tetragonal chromium zirconium tantalum oxide (CrZrTaO₆) (space group No. 102)
functional: r2SCAN+U
remark: without LO-TO splitting
highest zone-center phonon: 830 cm-1

monoclinic copper cobalt oxide (Cu₂Co₅O₈) (space group No. 10)
functional: r2SCAN+U
volume: 10.4 Å³/atom

orthorhombic Mn₃O₂F₄ (space group No. 31)
functional: r2SCAN+U
mean Bader charge (Mn): 1.83 e
mean Bader charge (O): -1.15 e
mean Bader charge (F): -0.79 e

R-3m Y2C(0001) on R-3m Bi2Te3(0001)
functional: r2SCAN+rVV10
remark: this method failed a lab check: work of separation
work of separation: 1.93 J/m²

orthorhombic lithium lanthanum nickel oxide (LiLa₄NiO₈) (space group No. 65)
functional: r2SCAN+U
elastic constant (C11): 246 GPa
elastic constant (C12): 105 GPa
elastic constant (C13): 93.6 GPa
elastic constant (C22): 282 GPa
elastic constant (C23): 101 GPa
elastic constant (C33): 214 GPa

NdBiI6 (space group C2)
functional: r2SCAN+rVV10
remark: 4f levels left out
energy above hull: 26 meV/atom
density: 5.23 g/cm³
formation energy with spin-orbit coupling: -1.015 eV/atom

triclinic C₅₀H₄₈N₆O₂ (space group No. 2)
functional: rVV10
formation energy: -0.09 eV/atom

monoclinic AgSO₃ (space group No. 14)
functional: DFT-r2SCAN
remark: without LO-TO splitting
highest zone-center phonon: 1256 cm-1

tetragonal tantalum niobium vanadium nitride (Ta₂NbVN₄) (space group No. 99)
functional: MACE-MPA-0 (machine-learned potential)
remark: not the ground state
formation energy: -0.99 eV/atom

monoclinic LiCuCO₃ (space group No. 14), lithium vacancy, in the growth that favours it most
functional: r2SCAN with HSE06 band edges
remark: further charges may be stable
formation energy with Fermi level in mid gap: -0.77 eV

Ag2BeSnS4 (space group I-4), holes
functional: HSE06 + spin-orbit coupling
Seebeck coefficient at 600 K (doping 1e+18 per cm³): 758 μV/K
Seebeck coefficient at 600 K (doping 1e+19 per cm³): 560 μV/K
Seebeck coefficient at 600 K (doping 1e+20 per cm³): 364 μV/K
Seebeck coefficient at 600 K (doping 1e+21 per cm³): 177 μV/K

Ca2ZnSbP (space group P21/m)
functional: r2SCAN+rVV10
hole mass (along b): 0.096 m_e
hole mass (at 8° from the normal to the bc plane): 0.70 m_e
hole mass (at 8° from c): 0.75 m_e

hexagonal CsIF₂ (space group No. 194)
functional: r2SCAN shifted to the HSE06 gap
refractive index at 589 nm (across c): 1.52
refractive index at 589 nm (along c): 1.74

tetragonal rubidium sodium niobium oxide (RbNa₂NbO₄) (space group No. 121)
functional: PBEsol, with HSE06's band energies
weighted electron mobility, the mobility times the density-of-states mass to the power 3/2: 11 cm²/(V s)
electron mobility along c, where the crystal is tetragonal, trigonal or hexagonal: 17 cm²/(V s)
valley factor of the electrons: 1.0

Mn2AuGa (space group P4/mmm)
functional: DFT-r2SCAN
sizes of spin moments (with spin-orbit coupling, Mn): 3.94 μB

RbSr2BiO5 (space group Immm)
functional: DFT-r2SCAN
energy above hull: 0.0 meV/atom
cohesive energy: 4.43 eV/atom
density: 5.88 g/cm³
formation energy with spin-orbit coupling: -2.061 eV/atom

Bi3Ni3O11 (space group Pn-3)
functional: DFT-r2SCAN
bulk modulus: 176 GPa

monoclinic ordered Cd₀.₅Hg₀.₅Se₀.₅Te₀.₅ (space group No. 6), -0.8% uniaxial strain along [001]
functional: DFT-PBEsol
lowest optical phonon at the zone centre (negative if imaginary): 20.22 cm⁻¹

cubic intermetallic Li₂RhGa (space group No. 216)
functional: DFT-r2SCAN
mean Bader charge (Li): 0.84 e
mean Bader charge (Rh): -1.45 e
mean Bader charge (Ga): -0.23 e

hexagonal intermetallic Sc₅Ir₃ (space group No. 193)
functional: DFT-r2SCAN
computed band gap: 0.00 eV

monoclinic intermetallic Cu₃Ag (space group No. 11)
functional: DFT-r2SCAN
remark: metallic, and in good metals electrons carry most of the heat
bulk over shear modulus: 4.86
longitudinal sound speed: 4.30 km/s
transverse sound speed: 1.73 km/s
mean sound speed: 1.96 km/s
Debye temperature: 248 K
minimum lattice thermal conductivity: 0.78 W/(m K)

rhombohedral Eu₆SeO₁₂ (space group No. 148)
functional: DFT-r2SCAN
volume: 14.0 Å³/atom

w-AlN, germanium dopant on an aluminum site next to an aluminum vacancy
functional: DFT-HSE06
remark: v_Al can rearrange into a lower defect
binding energy (positive if they attract) (Fermi level at the valence band's top): -0.50 eV
binding energy (positive if they attract) (Fermi level at mid-gap): 1.69 eV
binding energy (positive if they attract) (Fermi level at the conduction band's bottom): 0.08 eV
binding energy (positive if they attract) (between neutral defects): 4.10 eV

BiCuSe2 (space group Pnma), holes
functional: r2SCAN + spin-orbit coupling
remark: The undoped crystal's own electrons and holes change the coefficient by 10 μV/K or more up to 10¹⁹ per cm³ at 600 K and up to 10²⁰ at 900 K, and the second set's often at heavier doping and lower temperature too. Those values, of which some even have their sign reversed, hang on the gap, and on giving electrons and holes the same relaxation time. r2SCAN usually makes a gap too narrow
Seebeck coefficient at 300 K (doping 1e+18 per cm³): 596 μV/K
Seebeck coefficient at 300 K (doping 1e+19 per cm³): 408 μV/K
Seebeck coefficient at 300 K (doping 1e+20 per cm³): 218 μV/K
Seebeck coefficient at 300 K (doping 1e+21 per cm³): 75 μV/K

triclinic thallium indium tantalum chloride (TlIn₂TaCl₈) (space group No. 2)
functional: r2SCAN+rVV10
electrons per atom (filled shells, Tl 6s): 2.0
band centre from the valence band top (filled shells, Tl 6s): -4.11 eV
electrons per atom (filled shells, Tl 6p): 0.7
electrons per atom (filled shells, In 5s): 1.9
band centre from the valence band top (filled shells, In 5s): -2.13 eV
electrons per atom (filled shells, In 5p): 0.8

melt-quenched amorphous Te₂₆.₇O₆₀Li₁₃.₃
functional: r2SCAN+rVV10
remark: a learned potential made the glass; this method failed its lab check; its conductivities tend to be low
Allen-Feldman thermal conductivity (100 K): 0.289 W/(m K)
Allen-Feldman thermal conductivity (150 K): 0.377 W/(m K)
Allen-Feldman thermal conductivity (200 K): 0.439 W/(m K)
Allen-Feldman thermal conductivity (250 K): 0.483 W/(m K)
Allen-Feldman thermal conductivity (400 K): 0.554 W/(m K)
Allen-Feldman thermal conductivity (500 K): 0.576 W/(m K)

orthorhombic tantalum nickel boride (Ta₂NiB₂) (space group No. 71)
functional: DFT-r2SCAN
elastic constant (C11): 513 GPa
elastic constant (C12): 165 GPa
elastic constant (C13): 194 GPa
elastic constant (C22): 532 GPa
elastic constant (C23): 148 GPa
elastic constant (C33): 542 GPa

rhombohedral ordered Na₀.₅Li₀.₅PbCl₃ (space group No. 146)
functional: r2SCAN+rVV10
electron mass (in the ab plane): 1.9 m_e
electron mass (along c): 1.9 m_e

tetragonal intermetallic HfTaFe₂ (space group No. 123)
functional: DFT-r2SCAN
log moment slope with log volume: 2.11
hydrostatic bulk modulus: 183 GPa

orthorhombic intermetallic La₂Ni₂Ga (space group No. 65)
functional: DFT-r2SCAN
electrons per atom (filled shells, La 5d): 2.3
band centre from the Fermi level (filled shells, La 5d): -2.21 eV
electrons per atom (filled shells, La 4f): 0.2
band centre from the Fermi level (filled shells, La 4f): -1.47 eV
electrons per atom (filled shells, Ni 3d): 8.9
band centre from the Fermi level (filled shells, Ni 3d): -1.82 eV

ilmenite-type MgGeO3 (space group R-3)
functional: Boltzmann equation in the hybrid HSE06
share of the lattice thermal conductivity that is tunnelling between modes at 300 K by the Boltzmann equation in HSE06: 2.34 %
ratio of the best direction's lattice thermal conductivity to the worst's at 300 K by the Boltzmann equation in HSE06: 1.29
lattice thermal conductivity in its worst direction at 300 K by the Boltzmann equation in HSE06: 13.70 W/(m K)
mean width of the phonons, as a share of their frequency, at 300 K by the Boltzmann equation in HSE06: 1.21 %
mean lattice thermal conductivity in HSE06 at 300 K: 16.3 W/(m K)

orthorhombic LaGaO3 (space group Pnma), (101) surface
functional: DFT-r2SCAN
remark: perhaps lowered by a distortion
surface energy: 1.41 J/m2